First-principles data

According to r2SCAN meta-GGA, Ni₆ZnSb [P-6m2] (remark: the magnetic order is undecided) has a total spin moment of 0.00 μB per formula unit.
According to DFT (PBEsol), Hf₄VN₃ [P6₃/mmc] (remark: another spin order may be lower) has a total spin moment of 1.47 μB/formula unit.
At the rev-vdW-DF2 level, GaS (gallium monosulfide) [R-3m] shows a magnetic moment of 0.00 μB per formula unit.
According to r2SCAN meta-GGA, Ca₆Sn₂NF [Fm-3m] has a total spin moment per formula unit of 0.00 μB.
According to optB86b-vdW, Ba₂SrRuS₆ [I4/m] has a total magnetic moment per formula unit of 0.30 μB.
According to r²SCAN+U, RaSrBiFeO₆ [F-43m] has a net magnetisation of 0.00 μB per formula unit.
At the TM level, MnS₂ (manganese disulphide) [R-3m] (remark: other calculations of this phase find no net moment) shows a magnetic moment of 2.95 μB per formula unit.
According to r2SCAN meta-GGA, Co₅RuNi₆Cu₃ [P31m] (remark: another spin order may be lower) has a net magnetic moment of 13.95 μB per formula unit.
At the rev-vdW-DF2 level, LiIO₄ (lithium metaperiodate) [P2₁/c] shows a total magnetic moment per formula unit of 0.00 μB.
At the DFT (PBE) level, Cs2CoO3 [Cmcm] shows a magnetic moment of 0.00 μB per formula unit.
At the r2SCAN meta-GGA level, NbMn [Pm-3m] shows a total magnetic moment per formula unit of 0.00 μB.
According to r²SCAN+rVV10, MgSeO₃·6H₂O [R3] has a net magnetic moment of 0.00 μB per formula unit.